First-principles data

We ran HSE06 hybrid DFT on zincblende gallium monophosphide (space group F-43m) and found that its net moment per formula unit is 0.00 μB.

We ran r2SCAN+rVV10 on NbSbSe4 (space group P3) (remark: the magnetic order is undecided) and found that its net moment is 0.86 μB/formula unit.

We ran r2SCAN meta-GGA on cubic CeUSb2 (space group Fd-3m) and found that its net magnetic moment is 3.85 μB per formula unit.

When tolovkite (IrSbS) is calculated with r2SCAN+rVV10, the total magnetic moment is 0.00 μB/formula unit.

We ran rVV10 on monoclinic Mg2V2I3Br5 (space group Cm) (remark: not the ground state) and found that its total magnetic moment is 6.0 μB per formula unit.

When hexagonal RbCo9Au5 (space group P6_3/mmc) is calculated with DFT (PBE) (remark: another spin order may be lower), the magnetic moment per formula unit is 16.88 μB.

We ran LDA (VWN) on cubic Ba2CaRuO6 (space group Fm-3m) (remark: not the ground state) and found that its total spin moment per formula unit is 1.51 μB.

When orthorhombic In2SnO5 (space group Cmcm) is calculated with r2SCAN meta-GGA, the total magnetic moment is 0.00 μB/formula unit.

When Si2Sb3 (space group P-1) is calculated with r2SCAN+rVV10, the total spin moment per formula unit is 0.00 μB.

When triclinic PtGeI4Br2 (space group P1) is calculated with rev-vdW-DF2, the total spin moment per formula unit is 0.00 μB.

We ran r2SCAN meta-GGA on rhombohedral AgIn5Hf2(BO3)8 (space group R-3) and found that its magnetic moment per formula unit is 0.00 μB.

When 1T-vanadium(IV) selenide (space group P-3m1) is calculated with DFT-LDA, the total magnetic moment per formula unit is 0.00 Bohr magnetons.

When Zr6CuSn2 (space group P-62m) is calculated with r2SCAN+rVV10, the magnetic moment is 0.00 μB per formula unit.

We ran r2SCAN+rVV10 on monoclinic Ga2Si2O7 (space group P2_1/c) and found that its total spin moment is 0.00 μB per formula unit.

We ran r2SCAN meta-GGA on Y2O2Se (space group P-3m1) and found that its net magnetic moment is 0.00 μB/formula unit.

When orthorhombic Ba2SrBi6Ta6O27 (space group Immm) is calculated with r2SCAN meta-GGA, the net moment per formula unit is 0.00 μB.

When rhombohedral KNaCu4P2 (space group R3m) is calculated with HSE06 hybrid DFT, the magnetic moment is 0.00 μB per formula unit.

We ran r2SCAN+U+rVV10 on monoclinic Ni2CoBr6 (space group C2/m) and found that its magnetic moment is 0.00 μB per formula unit.

When Mg3Ga2S6 (space group R3) is calculated with r2SCAN meta-GGA, the net magnetic moment is 0.00 μB per formula unit.

When tetragonal protactinium(IV) chloride (PaCl4) (space group I4_1/amd) is calculated with TASK (remark: other calculations of this phase find no net moment), the magnetic moment per formula unit is 1.0 μB.

When hexagonal CeCo3Ag2 (space group P6/mmm) is calculated with DFT (PBEsol) (remark: doubtful; another spin order may be lower), the total spin moment is 2.97 μB/formula unit.

When trigonal InTeI (space group P3m1) is calculated with r2SCAN+rVV10, the total spin moment per formula unit is 0.00 μB.

We ran r2SCAN meta-GGA on orthorhombic Ba2ZnO3 (space group Cmcm) and found that its magnetic moment per formula unit is 0.00 μB.

We ran r2SCAN+rVV10 on orthorhombic ScIrSn (space group Pnma) and found that its total spin moment per formula unit is 0.00 μB.